| Formula | Space group | Method | Result |
|---|---|---|---|
| LuS$_2$ | #14 | r2SCAN-L | unit cell volume (Z = 4) 228.8 Å³ |
| Y$_2$Ba$_2$SbAs | #63 | r2SCAN meta-GGA | volume of the conventional unit cell 815.7 Å³; number of formula units Z 4 |
| BaZn2SiSn | I4mm | DFT-LDA | unit cell volume (10 atoms) 215.3 Å³ |
| Cu$_4$PtAg | #216 | EAM (force field) | unit-cell volume (24 atoms) 310.1 Å³ |
| AlZrHfN$_3$ | #156 | r2SCAN meta-GGA | volume of the unit cell (Z = 1) 64.47 Å³ |
| tetrapalladium sulfide (Pd$_4$S) | #114 | CHGNet 0.3.0 (machine-learned potential) | conventional cell volume (Z = 2) 153.7 Å³ |
| ordered Mg$_{0.6}$Zn$_{0.4}$O | #12 | HSE06 hybrid DFT | volume of the conventional unit cell (20 atoms) 189.4 Å³ |
| beta-dizinc pyrophosphate | #12 | r2SCAN meta-GGA | conventional cell volume (22 atoms) 236.5 Å³; volume per atom 10.75 Å³ |
| rock-salt columbium carbide | #225 | SCAN | cell volume 89.21 Å³; number of atoms in the cell 8; volume per atom 11.15 Å³ |
| ZnGaAlO4 | Imma | DFT (PBEsol) | cell volume V (28 atoms) 278.4 Å³; volume per atom 9.943 Å³ |
| Mn$_8$Sb$_{15}$AsO$_{33}$ | #6 | r2SCAN+U | unit-cell volume 920.5 Å³; number of formula units Z 1 |
| AgIr$_5$ | #123 | DFT-LDA | unit cell volume 84.81 Å³; number of atoms in the cell 6; volume per atom 14.14 Å³ |
| CdKCO$_3$F | #187 | revPBE+D3(BJ) | unit cell volume 101.8 Å³; number of formula units Z 1 |
| Ti2Au4Cd3 | P-3m1 | DFT (PBEsol) | cell volume V (Z = 1) 158.6 Å³ |
| ordered GeS$_{0.5}$Se$_{0.5}$ | #166 | DFT (PBE) | volume of the unit cell (hexagonal axes, 12 atoms) 255.3 Å³ |
| Nb$_6$SrO$_{16}$ | #38 | HSE06 hybrid DFT | unit cell volume 587.4 Å³; number of atoms in the cell 46 |